DFT results

According to r2SCAN, FePd₃Cu (space group Cmcm) has an energy above the hull (EAH) of 0.0 meV/atom, a cohesive energy of 4.34 eV per atom, an electronic DOS g(EF) of 0.44 per eV per atom, a γ_band of 5.20 mJ/(mol K²) and a mass density of 10.55 g/cm^3. At the r2SCAN level, ZrAs₂ (zirconium diarsenide) (space group P4/nmm) shows an energy above the hull (EAH) of 25 meV/atom, a cohesive energy of 4.74 eV per atom, an electronic DOS g(EF) of 0.34 per eV per atom, a γ_band of 2.37 mJ/(mol K²) and a mass density of 6.92 g/cm^3. According to PBEsol, HfRuAl₂ (space group F-43m) has a minimum optical phonon frequency ω_min at the Γ point (imaginary modes negative) of 151.3 1/cm, a directionally averaged linear coefficient of thermal expansion (CTE) at room temperature of 9.955 ppm/K, a Grüneisen parameter at room temperature of 2.038, a CP(T = 300 K) of 92.08 J/(mol K) and an entropy at 298.15 K of 115.76 J/(mol K). According to PBEsol+DMFT, NbAg4 (space group R-3m) has a Sommerfeld parameter γ of 5.690 mJ/(mol K²). At the r2SCAN level, Ti₃PtC (space group Cmcm) shows an energy above the hull (EAH) of 34 meV/atom, a cohesive energy of 6.37 eV per atom, an electronic DOS g(EF) of 0.49 per eV per atom, a γ_band of 5.75 mJ/(mol K²), a mass density of 8.25 g/cm^3 and a formation energy E_f calculated with spin–orbit coupling (SOC) of -0.904 eV per atom. At the r2SCAN level, Pa₅PuN₆ (space group C2/m) shows an energy above the hull (EAH) of 7 meV/atom, a cohesive energy of 7.08 eV per atom, an electronic DOS g(EF) of 0.58 per eV per atom, a γ_band of 16.6 mJ/(mol K²), a mass density of 13.58 g/cm^3 and a formation energy E_f calculated with spin–orbit coupling (SOC) of -1.784 eV per atom. As measured, Na2O (Fm-3m) has a heat capacity of 68.2 J/(mol K) (298.15 K) and a standard entropy of 75.06 J/(mol K) (298.15 K). According to LDA, Na₂O (sodium oxide) (space group Fm-3m) has a directionally averaged linear coefficient of thermal expansion (CTE) at room temperature of 22.90 ppm/K, a Grüneisen parameter at room temperature of 1.433, a CP(T = 300 K) of 67.80 J/(mol K) and an entropy at 298.15 K of 70.50 J/(mol K). At the PBEsol+DMFT level, MnSiAl (space group P4₂/mmc) shows a Sommerfeld parameter γ of 25.650 mJ/(mol K²). According to r2SCAN, Sc₂SbSe (space group Pmma) has an energy above the hull (EAH) of 52 meV/atom, a cohesive energy of 4.72 eV per atom, an electronic DOS g(EF) of 0.44 per eV per atom, a γ_band of 4.16 mJ/(mol K²), a mass density of 5.11 g/cm^3 and a formation energy E_f calculated with spin–orbit coupling (SOC) of -1.441 eV per atom. According to r2SCAN, MgFe₄P₁₂ (space group Im-3) has an energy above the hull (EAH) of 99 meV/atom, a cohesive energy of 3.92 eV per atom, an electronic DOS g(EF) of 0.37 per eV per atom, a γ_band of 14.8 mJ/(mol K²) and a mass density of 4.40 g/cm^3. In the lab, ScVO4 (zircon, I41/amd) shows a linear thermal expansion coefficient of 3.9 10⁻⁶/K (along a, 293 to 1473 K, high-temperature XRD). At the r2SCAN level, ScVO4 (space group Cmcm) shows a minimum optical phonon frequency ω_min at the Γ point (imaginary modes negative) of 142.1 1/cm, a directionally averaged linear coefficient of thermal expansion (CTE) at room temperature of 4.950 ppm/K, a Grüneisen parameter at room temperature of 0.551, a CP(T = 300 K) of 108.78 J/(mol K) and an entropy at 298.15 K of 104.22 J/(mol K). According to r2SCAN, glassy Zr–N (63 at.% Zr and 37 at.% N) (remark: a learned potential made the glass; some cells are partly ordered) has an electronic DOS g(EF) of 0.50 per eV per atom and a bare electronic specific heat coefficient of 1.4 ×10⁻⁴ k_B/K per atom. According to PBEsol+DMFT, Ni₇Ag (space group Fm-3m) has a Sommerfeld parameter γ of 173.12 mJ/(mol K²). According to r2SCAN, LaCu₃S₃ (space group R-3) has a phonon entropy at 50 K of 30.8 J/(mol K), a phonon entropy at 100 K of 89.6 J/(mol K), a phonon entropy at 200 K of 182.0 J/(mol K), a phonon entropy at 298 K of 245.0 J/(mol K), a phonon entropy at 600 K of 362.6 J/(mol K) and a phonon entropy at 1000 K of 450.8 J/(mol K). According to r2SCAN+rVV10, Sr₆Bi₃O₂ (space group I4/mmm) has an isochoric molar heat capacity at 50 K of 126 J/(mol K), an isochoric molar heat capacity at 100 K of 202 J/(mol K), an isochoric molar heat capacity at 200 K of 250 J/(mol K), an isochoric molar heat capacity at 298 K of 262 J/(mol K), an isochoric molar heat capacity at 600 K of 272 J/(mol K) and an isochoric molar heat capacity at 1000 K of 273 J/(mol K). At the PBEsol+DMFT level, a (100)-oriented BaSrRhO₃ surface (space group C2/m) (film thickness 13.0 Å) shows a Sommerfeld parameter γ of 9.918 mJ/(mol K²). According to r2SCAN, Ba₂Mg₆In₃ (space group P-62m) has an energy above the hull (EAH) of 64 meV/atom, a cohesive energy of 2.21 eV per atom, an electronic DOS g(EF) of 0.63 per eV per atom, a γ_band of 16.3 mJ/(mol K²) and a mass density of 3.79 g/cm^3. At the r2SCAN level, Tc₂O₃F₃ (space group R-3) shows an energy above the hull (EAH) of 0.0 meV/atom, a cohesive energy of 4.95 eV per atom, an electronic DOS g(EF) of 0.35 per eV per atom, a γ_band of 6.64 mJ/(mol K²) and a mass density of 4.58 g/cm^3. Experiment gives YFe2Ge2 (ThCr2Si2 type, I4/mmm) a band gap of 0 eV (a metal, no gap) and a Sommerfeld coefficient of 100 mJ/(mol K²) (heat capacity). According to PBEsol+DMFT at 600 K with a fixed double counting, paramagnetic, YFe₂Ge₂ (space group I4/mmm) (double counting: fixed, bands: pbesol, kelvin: 600) has a theoretical paramagnetic-phase band gap from dynamical mean-field theory of 0.0 eV, a mass enhancement m*/m from DFT+DMFT of 3.38, a γ_DMFT per f.u. of 57.7 mJ/(mol K²), a largest persistent on-site moment along one axis in the paramagnetic DMFT solution of 1.59 μB and a largest instantaneous local magnetic moment along one axis from DMFT of 2.24 μB. According to r2SCAN+rVV10, WSeS (space group P-6m2) has a phonon entropy at 50 K of 6.0 J/(mol K), a phonon entropy at 100 K of 21.6 J/(mol K), a phonon entropy at 200 K of 54.0 J/(mol K), a phonon entropy at 298 K of 78.9 J/(mol K), a phonon entropy at 600 K of 128.1 J/(mol K) and a phonon entropy at 1000 K of 165.6 J/(mol K). At the r2SCAN+rVV10 level, BaMnS₂ (space group Cmcm) shows an isochoric molar heat capacity at 50 K of 33.2 J/(mol K), an isochoric molar heat capacity at 100 K of 63.2 J/(mol K), an isochoric molar heat capacity at 200 K of 86.0 J/(mol K), an isochoric molar heat capacity at 298 K of 92.8 J/(mol K), an isochoric molar heat capacity at 600 K of 98.0 J/(mol K) and an isochoric molar heat capacity at 1000 K of 99.2 J/(mol K). At the r2SCAN level, Y₂Co₃ZnGe₄ (space group P-4m2) shows an energy above the hull (EAH) of 48 meV/atom, a cohesive energy of 4.43 eV per atom, an electronic DOS g(EF) of 0.49 per eV per atom, a γ_band of 11.5 mJ/(mol K²) and a mass density of 7.26 g/cm^3. At the r2SCAN level, RbIO₃ (rubidium iodate) (space group R3m) shows an isochoric molar heat capacity at 50 K of 44.0 J/(mol K), an isochoric molar heat capacity at 100 K of 69.0 J/(mol K), an isochoric molar heat capacity at 200 K of 91.0 J/(mol K), an isochoric molar heat capacity at 298 K of 102.5 J/(mol K), an isochoric molar heat capacity at 600 K of 117.0 J/(mol K) and an isochoric molar heat capacity at 1000 K of 122.0 J/(mol K). At the PBEsol+DMFT level, ordered Hf₀.₅Zr₀.₅TaNb (space group Cm) shows a Sommerfeld parameter γ of 9.795 mJ/(mol K²).